1. Ge3Si13 (space group P1, triclinic), (021)-oriented surface: DFT (r2SCAN) (remark: may be polar) surface energy γ 1.57 J/m²
2. lanthanum palladium arsenide (LaPdAs) (space group P63/mmc, hexagonal): DFT (r2SCAN) mean Bader effective charge Q_B of La 1.66 e, mean Bader effective charge Q_B of Pd -0.66 e, mean Bader effective charge Q_B of As -1.00 e
3. CuMn2CrO6 (space group P1): r2SCAN+U normalized volume derivative of the magnetic moment, (V/M)(dM/dV) 0.38, bulk modulus B 187 GPa
4. Be(0001) [P63/mmc] grown on MgO(100) [Fm-3m]: r2SCAN+rVV10 shortest interatomic distance across the interface 1.57 Å, interface dipole 1.48 eV